| compound | symmetry | case | method | remark | result |
|---|---|---|---|---|---|
| PbSnO2 | P4mm | 2D slab, 1L | LDA | - | energy of cleavage 0.5 J/m2 |
| CaMnCoB6 | Imm2 | - | r2SCAN | - | density 4.51 g cm⁻³; E_hull (compound itself excluded from the hull) 45 meV per atom; cohesive energy 5.64 eV per atom; DOS at EF 0.32 per eV per atom |
| WPo3O9 | R-3 | - | r²SCAN+rVV10 | - | frequency of the lowest-lying optic mode at the zone centre 50 cm^-1; highest zone-centre phonon wavenumber with the longitudinal-optical (LO) correction 891 cm^-1; smallest principal static dielectric constant 19.86 |
| Rh3Pd3SbAs2 | P-62m | - | r2SCAN | - | bulk elastic modulus 174 GPa |
| TlSbO3 | R-3 | - | HSE06 | - | magnetic moment per atom 0.0 μ_B/atom |
| MnFe2S4 | I-4 | - | r2SCAN | - | E_form -0.7 eV per atom |
| CuPt-ordered In2SbAs | R3m | - | PET-OMAD | - | MLIP-predicted thermal pressure coefficient αK_T at 300 K 0.63 MPa/K |
| ScSI | Pmmn | - | PBE | - | theoretical electronic band gap 1.8 eV |
| rock-salt SrS | Fm-3m | ε_biax = +2.4% in the (001) plane | GLLB-SC | - | orientationally averaged effective hole mass (harmonic average) 0.666 m_0 |
| AgAlGeSe4 | I-4 | (211) slab | r²SCAN+rVV10 | may be polar | E_surf 0.6 J/m2 |
| brucite MgH2O2 | P-3m1 | uniaxial [11-20] strain of +1%, laterally clamped | r2SCAN | - | theoretical smallest direct gap 5.183 eV |
| Gd4Fe9Co5 | R-3m | - | r2SCAN | - | density 8.60 g cm⁻³; E_hull (compound itself excluded from the hull) 58 meV per atom; cohesive energy 4.62 eV per atom; DOS at EF 0.49 per eV per atom |